| Formula | Symmetry | Functional | Mean distance from the Te site to its 4 nearest neighbours [Å] |
|---|---|---|---|
| MgZn₃Te₄ | Pm, monoclinic | DFT (r2SCAN) | 2.688 |